Simulation summary

1. Zn2P2O7 in #31: DFT (r2SCAN) ρ_calc 2.93 g/cm3, decomposition energy ΔE_d (compound minus competing phases) 35 meV/atom, cohesive energy 4.84 eV/atom; vs expt.: Zn2P2O7 (α, C2/c): density 4.1 g/cm³ (directly measured density)
2. Li3Mn2SnAs in #99: DFT (r2SCAN) ρ_calc 4.34 g/cm3, cohesive energy 2.95 eV/atom
3. CsNa2Mn3As3 in P4/nmm: DFT (r2SCAN) ρ_calc 4.46 g/cm3, decomposition energy ΔE_d (compound minus competing phases) 7 meV/atom, cohesive energy 3.01 eV/atom
4. CsPdBr3 in #221, no spin: r²SCAN+rVV10 ρ_calc 5.56 g/cm3, cohesive energy 3.05 eV/atom, density of states at the Fermi level 0.238 per eV per atom
5. TaTiC in #156: DFT (r2SCAN) ρ_calc 9.940 g/cm3, average nearest-neighbor distance ⟨d_NN⟩ 2.152 Å, cell parameter a 3.075 Å, unit-cell parameter c 4.912 Å, average distance from the Ti site to its 3 nearest neighbors 2.140 Å
6. Li6PbSi in #166: DFT (r2SCAN) ρ_calc 3.50 g/cm3, decomposition energy ΔE_d (compound minus competing phases) 48 meV/atom, cohesive energy 2.41 eV/atom, density of states at the Fermi level 0.32 per eV per atom
7. LaAc2MnO in #123: DFT (r2SCAN) ρ_calc 7.72 g/cm3, decomposition energy ΔE_d (compound minus competing phases) 146 meV/atom, cohesive energy 4.50 eV/atom, density of states at the Fermi level 0.75 per eV per atom
8. ThGa in #63: DFT (r2SCAN) ρ_calc 9.736 g/cm3, average nearest-neighbor distance ⟨d_NN⟩ 2.875 Å, cell parameter a 4.433 Å, lattice constant b 11.30 Å, unit-cell parameter c 4.110 Å, average distance from the Ga site to its 2 nearest neighbors 2.622 Å
9. MnSb2 in #96: r²SCAN+rVV10 ρ_calc 5.89 g/cm3, cohesive energy 2.94 eV/atom
10. BaLa2I8 in #12: DFT (r2SCAN) ρ_calc 5.30 g/cm3, decomposition energy ΔE_d (compound minus competing phases) 74 meV/atom, cohesive energy 3.60 eV/atom
11. Mg3Cr2ReO8 in P-4m2: DFT (r2SCAN) ρ_calc 5.78 g/cm3, decomposition energy ΔE_d (compound minus competing phases) 263 meV/atom, cohesive energy 5.28 eV/atom
12. pyrite-type PtP2 in Pa-3: DFT (r2SCAN) ρ_calc 9.10 g/cm3, decomposition energy ΔE_d (compound minus competing phases) -352 meV/atom, cohesive energy 4.94 eV/atom; vs expt.: density 9.01 g/cm³ (298 K)